Calculated properties

compound; space group; functional; result
Mg5Zn2In; I4/mcm, no. 140; r²SCAN; "ε2^inter(3 eV) 5.5; ε2^inter(5 eV) 1.3"
Mg2Rh5SnB2; P4/mbm, no. 127; r²SCAN; "ε2^inter(3 eV) 12; ε2^inter(5 eV) 7.1"
La3Cu2Ag; P-3m1, no. 164; r²SCAN; "ε2^inter(3 eV) 8.2; ε2^inter(5 eV) 6.2"
VW; P4/nmm, no. 129; r²SCAN; "ε2^inter(0.5 eV) 51; ε2^inter(0.75 eV) 35; ε2^inter(1 eV) 24; ε2^inter(1.25 eV) 24; ε2^inter(1.5 eV) 27; ε2^inter(2 eV) 24"
ScMgAgIn; F-43m; r²SCAN; "ε2^inter(0.5 eV) 16; ε2^inter(0.75 eV) 18; ε2^inter(1 eV) 34; ε2^inter(1.25 eV) 32; ε2^inter(1.5 eV) 18; ε2^inter(2 eV) 13"
CePd6Cd; P4/mmm, no. 123; r²SCAN; "ε2^inter(3 eV) 20; ε2^inter(5 eV) 7.4"
MgNi6As3P; P-6m2; r²SCAN; "ε2^inter(0.5 eV) 98; ε2^inter(0.75 eV) 65; ε2^inter(1 eV) 41; ε2^inter(1.25 eV) 22; ε2^inter(1.5 eV) 17; ε2^inter(2 eV) 14"
UBC; Cmcm, no. 63; r²SCAN; "ε2^inter(3 eV) 12; ε2^inter(5 eV) 8.0"
Hf3ZnO; Cmcm, no. 63; r²SCAN; "ε2^inter(0.5 eV) 35; ε2^inter(0.75 eV) 24; ε2^inter(1 eV) 21; ε2^inter(1.25 eV) 21; ε2^inter(1.5 eV) 22; ε2^inter(2 eV) 16"
Mg6RhCu5; Cmmm, no. 65; r²SCAN; "ε2^inter(3 eV) 6.9; ε2^inter(5 eV) 4.0"
Ni2Ir; P-3m1, no. 164; r²SCAN; "ε2^inter(0.5 eV) 85; ε2^inter(0.75 eV) 59; ε2^inter(1 eV) 47; ε2^inter(1.25 eV) 43; ε2^inter(1.5 eV) 40; ε2^inter(2 eV) 27"
Zn2InAl; R-3m; r²SCAN; "ε2^inter(3 eV) 9.0; ε2^inter(5 eV) 1.3"
Zr2TaZn; Pmmm; r²SCAN; "ε2^inter(3 eV) 15; ε2^inter(5 eV) 9.7"
Pt2IrTe6; C2/m, no. 12; r2SCAN+rVV10; "ε2^inter(3 eV) 13; ε2^inter(5 eV) 9.4"
Ca2Pd4AuAs3; P-4m2, no. 115; r²SCAN; "ε2^inter(3 eV) 7.3; ε2^inter(5 eV) 5.9"
Fe3Rh2Pd; P4/mmm, no. 123; r²SCAN; "ε2^inter(3 eV) 20; ε2^inter(5 eV) 6.3"
Mn2FeAuN; P4/mmm, no. 123; r²SCAN; "ε2^inter(3 eV) 15; ε2^inter(5 eV) 9.8"
Pt2AuAl2; P4/mbm; r²SCAN; "ε2^inter(0.5 eV) 48; ε2^inter(0.75 eV) 29; ε2^inter(1 eV) 27; ε2^inter(1.25 eV) 23; ε2^inter(1.5 eV) 18; ε2^inter(2 eV) 18"
Sc2FeAuC; P4/mmm; r²SCAN; "ε2^inter(0.5 eV) 57; ε2^inter(0.75 eV) 33; ε2^inter(1 eV) 24; ε2^inter(1.25 eV) 14; ε2^inter(1.5 eV) 11; ε2^inter(2 eV) 15"
YPdPt; Cmcm; r²SCAN; "ε2^inter(3 eV) 14; ε2^inter(5 eV) 7.1"
Cu2Au3Zn4; C2/m, no. 12; r²SCAN; "ε2^inter(3 eV) 9.0; ε2^inter(5 eV) 5.0"
Ca2Ni2Ge3; Cmcm, no. 63; r²SCAN; "ε2^inter(3 eV) 14; ε2^inter(5 eV) 9.0"
Mn2CoZn; P4mm, no. 99; r²SCAN; "ε2^inter(0.5 eV) 32; ε2^inter(0.75 eV) 31; ε2^inter(1 eV) 14; ε2^inter(1.25 eV) 17; ε2^inter(1.5 eV) 19; ε2^inter(2 eV) 27"
Cr2Co3Ir3; P-6m2; r²SCAN; "ε2^inter(0.5 eV) 91; ε2^inter(0.75 eV) 47; ε2^inter(1 eV) 37; ε2^inter(1.25 eV) 37; ε2^inter(1.5 eV) 47; ε2^inter(2 eV) 45"
Y3RuGa; Fmmm, no. 69; r²SCAN; "ε2^inter(3 eV) 16; ε2^inter(5 eV) 8.1"
TaNb14Ge; P4/mmm; r²SCAN; "ε2^inter(0.5 eV) 93; ε2^inter(0.75 eV) 65; ε2^inter(1 eV) 52; ε2^inter(1.25 eV) 35; ε2^inter(1.5 eV) 28; ε2^inter(2 eV) 20"
ZrPt6Zn; P4/mmm; r²SCAN; "ε2^inter(3 eV) 23; ε2^inter(5 eV) 9.3"
Tl4Se2S; Cmcm, no. 63; r2SCAN+rVV10; "ε2^inter(3 eV) 8.2; ε2^inter(5 eV) 8.7"
Rh8SnGe2; Immm; r²SCAN; "ε2^inter(0.5 eV) 92; ε2^inter(0.75 eV) 70; ε2^inter(1 eV) 64; ε2^inter(1.25 eV) 46; ε2^inter(1.5 eV) 39; ε2^inter(2 eV) 28"
Sr2AgZn3; Imm2; r²SCAN; "ε2^inter(0.5 eV) 88; ε2^inter(0.75 eV) 29; ε2^inter(1 eV) 18; ε2^inter(1.25 eV) 17; ε2^inter(1.5 eV) 13; ε2^inter(2 eV) 7.7"
La2PTe; R3m, no. 160; r2SCAN+rVV10; "ε2^inter(0.5 eV) 0.01; ε2^inter(0.75 eV) 0.83; ε2^inter(1 eV) 5.1; ε2^inter(1.25 eV) 15; ε2^inter(1.5 eV) 5.5; ε2^inter(2 eV) 3.8"
La2Cu3Si; Fmmm, no. 69; r²SCAN; "ε2^inter(3 eV) 9.1; ε2^inter(5 eV) 7.2"